Calculated properties

r²SCAN gives Er3CuAu2Al3 (P-62m) a spin polarisation of the current, negative for the minority spin of 0.00 %, a lowest plasma frequency of any direction of 3.53 eV, a highest plasma frequency of any direction of 4.77 eV, a resistivity times mean free path of 16.0 10⁻¹⁶ Ω m², a resistivity times mean free path, along the best axis of 11.9 10⁻¹⁶ Ω m² and a resistivity times mean free path, along the worst axis of 19.4 10⁻¹⁶ Ω m².
r²SCAN predicts that Li6Hg3Tl (P21/m) has a spin polarisation of the current, negative for the minority spin of 0.00 %, a lowest plasma frequency of any direction of 4.31 eV, a highest plasma frequency of any direction of 5.46 eV, a resistivity times mean free path of 16.4 10⁻¹⁶ Ω m², a resistivity times mean free path, along the best axis of 13.5 10⁻¹⁶ Ω m² and a resistivity times mean free path, along the worst axis of 20.2 10⁻¹⁶ Ω m².
r²SCAN gives PoSc (R-3m, #166) a spin polarisation of the current, negative for the minority spin of 0.00 %, a lowest plasma frequency of any direction of 2.59 eV, a highest plasma frequency of any direction of 3.68 eV, a resistivity times mean free path of 20.1 10⁻¹⁶ Ω m², a resistivity times mean free path, along the best axis of 14.1 10⁻¹⁶ Ω m² and a resistivity times mean free path, along the worst axis of 25.6 10⁻¹⁶ Ω m².
r²SCAN predicts that RuSc5 (Cmmm, #65) has a spin polarisation of the current, negative for the minority spin of 0.00 %, a lowest plasma frequency of any direction of 1.58 eV, a highest plasma frequency of any direction of 2.26 eV, a resistivity times mean free path of 28.8 10⁻¹⁶ Ω m², a resistivity times mean free path, along the best axis of 21.7 10⁻¹⁶ Ω m² and a resistivity times mean free path, along the worst axis of 45.1 10⁻¹⁶ Ω m².